DFT results

Q: What does r2SCAN+U give for MnSnMoO6 (P42nm)?
A: The ρ is 6.03 g/cm^3.

Task: estimate the r2SCAN result for LuRhGe2 (Pnma).
Answer: ρ 10.12 g/cm^3, energy above the convex hull of competing phases 29 meV per atom, cohesive energy E_c 5.17 eV/atom and N(E_F) 0.17 per eV per atom

Task: estimate the r2SCAN result for ordered In0.5GaAl0.5PN (Pmm2).
Answer: ρ 4.712 g/cm^3, mean NN distance 2.091 Å, a-axis lattice constant 3.562 Å, unit-cell parameter b 7.246 Å, c-axis lattice parameter 5.068 Å and avg. distance from N to its 4 NNs 2.074 Å

Task: estimate the r2SCAN result for CaNi2Si2 (I4/mmm).
Answer: ρ 4.69 g/cm^3, energy above the convex hull of competing phases -39 meV per atom, cohesive energy E_c 4.80 eV/atom and N(E_F) 0.54 per eV per atom